crystal & symmetry & case & functional & remark & magnetic moment per atom [μB/atom] \\
\hline
CsV3O(PO4)(P2O7)2 & Cm & - & r2SCAN+U & - & 0.1 \\
Li7PtO6 (lithium platinum oxide) & R3, rhombohedral & - & r2SCAN & - & 0.1 \\
YHf2In4 intermetallic & I4/mmm, tetragonal & - & r2SCAN+rVV10 & the magnetic order is undecided & 0.1 \\
Ba2CaGaTe5 (barium calcium gallium telluride) & Cmc21, orthorhombic & - & r2SCAN+rVV10 & - & 0.0 \\
RuGe & Pm-3m & - & r2SCAN & - & 0.0 \\
Na2AlUS5 & Cmc21 & - & r2SCAN & - & 0.0 \\
AgO (silver oxide) & P21/c, monoclinic & - & r2SCAN & - & 0.0 \\
Fe2In intermetallic & P-3m1, trigonal & - & TASK & - & 1.8 \\
RuNi2Ga & P4/mmm & on the lattice of FeNi2Ga & PBEsol & doubtful & 0.0 \\
MnFe2Ni5 intermetallic & Cmmm, orthorhombic & - & LDA (VWN) & - & 1.3 \\
Co3(BO3)(PO4) & Cm, monoclinic & - & r2SCAN+U & - & 0.0 \\
Zr5MoN6 & C2/m & - & r2SCAN & - & 0.0 \\
Gd6BiO12 & R-3 & - & r2SCAN & - & 2.2 \\
Cs3Rb(O2)4 & I-42m, tetragonal & - & r2SCAN+rVV10 & - & 0.0 \\
Co4PtPd2Ni3 & P4mm & at 20 GPa & r2SCAN & - & 1.1 \\
K3ThU2O9 (potassium thorium uranium oxide) & P3m1, trigonal & - & r2SCAN+U & - & 0.1 \\